Computed values

NiGeP in P2_1/c, no. 14 by DFT (r2SCAN) => average Bader volume per Ni atom 11.3 Å3, average Bader volume per Ge atom 15.3 Å3, average Bader volume per P atom 16.6 Å3
Zr3Pd2Al4 in C2/m, no. 12 by DFT (r2SCAN) => occupation n_4d per Zr atom 3.1, Zr 4d-band center vs. E_F (occupied states) -2.02 eV, occupation n_4d per Pd atom 9.2, Pd 4d-band center vs. E_F (occupied states) -3.78 eV, occupation n_3p per Al atom 2.3, Al 3p-band center vs. E_F (occupied states) -2.79 eV